DFT results

## La$_{2}$Mg$_{3}$Cu$_{9}$ [C222, #21]
r²SCAN results
interband ε2 (3 eV): 9.8
interband ε2 (5 eV): 6.9

## Ca$_{2}$Pd$_{5}$SnGe$_{2}$ [P4/mbm, #127]
r²SCAN results
interband ε2 (0.5 eV): 81
interband ε2 (0.75 eV): 61
interband ε2 (1 eV): 34
interband ε2 (1.25 eV): 25
interband ε2 (1.5 eV): 16
interband ε2 (2 eV): 12

## TiPd$_{5}$ [Cmmm, #65]
r²SCAN results
interband ε2 (0.5 eV): 44
interband ε2 (0.75 eV): 45
interband ε2 (1 eV): 49
interband ε2 (1.25 eV): 39
interband ε2 (1.5 eV): 40
interband ε2 (2 eV): 42

## Ti6FeTe2 [P-62m]
r²SCAN results
interband ε2 (0.5 eV): 42
interband ε2 (0.75 eV): 43
interband ε2 (1 eV): 37
interband ε2 (1.25 eV): 34
interband ε2 (1.5 eV): 29
interband ε2 (2 eV): 22

## Ir$_{3}$Bi$_{2}$S$_{2}$ [C2/m, #12]
r²SCAN results
interband ε2 (3 eV): 16
interband ε2 (5 eV): 8.5

## Sc3ZrAu4 [R-3m]
r²SCAN results
interband ε2 (3 eV): 7.6
interband ε2 (5 eV): 8.0

## Hf3Zr2Al [Cmmm]
r²SCAN results
interband ε2 (3 eV): 15
interband ε2 (5 eV): 8.5

## Sc$_{2}$CSe [P6$_{3}$/mmc, #194]
r²SCAN results
interband ε2 (3 eV): 6.9
interband ε2 (5 eV): 9.7